Simulation summary

monoclinic Ca2Bi2O2Se3 (C2/m)
functional: the Bethe-Salpeter equation for an X-ray absorption spectrum (on r2SCAN's bands)
cross-section at the first peak of the O K edge by the Bethe-Salpeter equation: 1.79 Mb